DFT results

interface between a-Al₂Ti₂O₇ and SiGe₃ by r²SCAN (remark: a learned potential made the glass; this method failed its lab check) -> ρ (insulator) 3.139 g/cc, optical permittivity of the dielectric 3.646
interface between a-Al₂Si₂O₇ and GaAs by r²SCAN (remark: a learned potential made the glass; this method failed its lab check) -> ρ (insulator) 2.375 g/cc, optical permittivity of the dielectric 2.264
interface between a-Al₀.₆Si₀.₄O₀.₆₈N₀.₆₈ and Si by r²SCAN (remark: a learned potential made the glass; this method failed its lab check) -> ρ (insulator) 2.615 g/cc, optical permittivity of the dielectric 3.040
amorphous AlGaO3 on Ge by r²SCAN (remark: a learned potential made the glass; this method failed its lab check) -> ρ (insulator) 3.887 g/cc, optical permittivity of the dielectric 2.937